DFT results

RPBE predicts that the (001) surface of ScNbGe [P4/nmm] has an adsorption energy of C by RPBE of 2.75 eV.